DFT results

When NaTlTe<sub>2</sub> in P-6m2, hexagonal is calculated with r2SCAN+rVV10, the electric field gradient V<sub>zz</sub> at Na is 0.07 ×10²¹ V/m², the sodium electric field gradient (EFG) asymmetry parameter is 0.00, the abs(C<sub>Q</sub>) for Na is 0.166 MHz, the position of the highest-frequency peak in the sodium NQR spectrum is 0.083 MHz, the electric field gradient V<sub>zz</sub> at Te is 71.9 ×10²¹ V/m² and the tellurium electric field gradient (EFG) asymmetry parameter is 0.00.
We ran r2SCAN+rVV10 with HSE06 band edges on P63mc BeO(11-20) on R-3m CaCN2(11-20) and found that its VBM of BeO relative to CaCN<sub>2</sub> is -2.65 eV and its CBM of BeO relative to CaCN<sub>2</sub> is 2.09 eV.
We ran DFT-HSE06 on CuV<sub>4</sub>S<sub>8</sub> in F-43m, cubic and found that its theoretical energy gap is 0.00 eV.
When Ba<sub>6</sub>HgTe<sub>3</sub>I<sub>2</sub> in C2/m, monoclinic is calculated with r2SCAN+rVV10, the nearest-neighbour Ba–Te distance is 3.43 Å, the nearest-neighbour Ba–Hg distance is 3.45 Å and the nearest-neighbour Ba–I distance is 3.58 Å.